Computed values

r2SCAN+rVV10 predicts that K2Ni(C4O2S2)2·2H2O (P2_1/c, #14) has a total magnetic moment per formula unit of 0.00 μB.